HSE06 run on LaScSe3 [Pnma] finished: theoretical band gap = 2.26 eV
r2SCAN run on YbFe2 [P63/mmc] finished: states at the Fermi level per eV per atom of its element (Yb 5d) = 0.64, states at the Fermi level per eV per atom of its element (Yb 4f) = 1.00, states at the Fermi level per eV per atom of its element (Fe 3d) = 0.62
r2SCAN+rVV10 run on Y3In3TiS8 [R-3m], temp. 300 K finished: frequency below which heat is carried (50%) = 113 cm-1, frequency below which heat is carried (90%) = 238 cm-1
HSE06+SOC run on KHgAs [P6_3/mmc], electrons in the conduction band finished: highest power factor over relaxation time (300 K) = 5.3 ×10¹⁰ W/(m K² s), highest power factor over relaxation time (600 K) = 15 ×10¹⁰ W/(m K² s), highest power factor over relaxation time (900 K) = 23 ×10¹⁰ W/(m K² s)
r2SCAN run on Sc5TiZn4 [P4/mmm] finished: log moment slope with log volume = 1.18, hydrostatic bulk modulus = 79.0 GPa
PET-OMAD-S (machine-learned potential) run on Ag2CuNbTe4 [P-42m] finished: shear modulus (Hill average) = 13.11 GPa, Young's modulus (Hill average) = 33.26 GPa, elastic constant C11 = 47.47 GPa, elastic constant C12 = 12.73 GPa, elastic constant C13 = 11.84 GPa, elastic constant C33 = 47.31 GPa
r2SCAN run on Y2RuIrGa(011) slab [Imm2], terminated by Ir over Y finished: work function = 3.47 eV
r2SCAN run on HfO2/Mo3Tc interface (remark: a learned potential made the glass) finished: work function of the parted electrode = 4.076 eV, unrelaxed work of separation = 2.709 J/m²
r2SCAN run on Sr4Cu3Si [Pmm2] finished: resistivity times mean free path along worst axis = 69.8 ×10⁻¹⁶ Ω m², spin polarisation of current = -17 %
r2SCAN with HSE06 band edges run on NaYRuH6 [F-43m], Y on Ru's site (remark: further charges may be stable) finished: zero phonon line (hole capture at charge 0) = 3.24 eV, relaxation energy (hole capture at charge 0) = 0.54 eV, mean phonon energy (hole capture at charge 0) = 48 meV, classical barrier to nonradiative capture (hole capture at charge 0) = 3.33 eV, emission peak if radiative (hole capture at charge 0) = 2.69 eV, emission width at 300 K (hole capture at charge 0) = 0.44 eV
PBEsol run on ScHfCu4(110) slab [P4/mmm] finished: work function = 4.19 eV
r2SCAN run on LaMg8Zn4 [I4/mmm] finished: superconducting temperature at other mu star (0.10) = 0.00 K, superconducting temperature at other mu star (0.16) = 0.00 K
HSE06 run on SiSeS [P2_1/c], N at the S position finished: transition level above valence band (0/-1) = 0.99 eV, transition level below conduction band (0/-1) = 2.70 eV
r2SCAN run on LaNiAg [Cmcm] finished: quadrupole coupling size (Ni) = 20.6 MHz, highest NQR line (Ni) = 10.7 MHz, field gradient Vzz (Ag) = -2.69 ×10²¹ V/m², field gradient's asymmetry (Ag) = 0.34
PBEsol run on ordered CuGa0.5In0.5O2 [P-3m1] finished: bulk modulus = 145 GPa
r2SCAN run on Zr2VS4 [C2/m] finished: bulk modulus = 84 GPa
r2SCAN+rVV10 run on Ce2AsI2 [P-3m1] finished: states at Fermi level with spin-orbit coupling = 0.43 per eV per atom
r2SCAN run on Pt5Zn [C2/m] finished: elastic constant (C44) = 59.7 GPa, elastic constant (C55) = 77.5 GPa, elastic constant (C66) = 84.9 GPa, elastic constant (C15) = 1.7 GPa, elastic constant (C25) = 6.9 GPa, elastic constant (C35) = -2.7 GPa
r2SCAN+rVV10 run on DyNpPo4 [Imm2] finished: site moments without 4f moments (Np) = 3.76 μB
r2SCAN run on YGaO3 [C2/c] finished: electron density of states mass = 0.43 m_e, effective density of conduction states at 300 K = 7e+18 per cm³, distance to the next conduction band = 1.78 eV, hole mass = 2.5 m_e, hole density of states mass = 2.9 m_e, effective density of valence states at 300 K = 1.3e+20 per cm³
HSE06 run on BaxPb1−xTiO3 (x = 0.762) [P4mm], random substitutional alloy finished: theoretical band gap = 3.51 eV
r2SCAN run on NiSb/4H-SiC(000-1) Schottky contact finished: interface energy = 1.50 J/m²
HSE06+SOC run on interface of AlxGa1−xN (x = 0.375) with AlxGa1−xN (x = 0.6875) on AlN(0001) (remark: this method failed a lab check: barrier for holes) finished: hole barrier from the first layer into the second = 0.245 eV
HSE06 run on PtSbAs [Pca21] finished: magnetic moment = 0.00 μB per atom
HSE06 run on ScAlN2 [R-3m] finished: theoretical smallest direct gap = 3.872 eV
r2SCAN run on Pt3Cu [R-3m] finished: resistivity times mean free path along worst axis = 11.9 ×10⁻¹⁶ Ω m²
r2SCAN run on La2CuZn [Fm-3m] finished: theoretical band gap = 0.00 eV
r2SCAN run on ScNb2Pd9 [I4/mmm] finished: reflectance (450 nm) = 59 %, reflectance (550 nm) = 57 %, reflectance (633 nm) = 54 %, reflectance (650 nm) = 53 %
r2SCAN run on ZnSn2F6 [P2_1/c] (remark: without LO-TO splitting) finished: highest zone-center phonon = 477 cm⁻¹
r2SCAN+rVV10 run on SrSbAs [P2_1/m] finished: colour CIELAB (L*) = 77, colour CIELAB (a*) = -1, colour CIELAB (b*) = 8, colour CIELAB (C*) = 8
HSE06 run on ZnWO4 [P2/c], +2% equibiaxial strain in (010), other strain components zero (remark: doubtful: two programs disagree under PBEsol) finished: energy relative to the unstrained cell = 9.567 meV/atom
SevenNet-l3i5 (machine-learned potential) run on Sc2SiO [R-3m] finished: formation energy = -1.73 eV per atom